Computed values

trigonal Ta3SI7 [P3m1]
functional: r²SCAN+rVV10
net magnetic moment μ: 0.00 μB/atom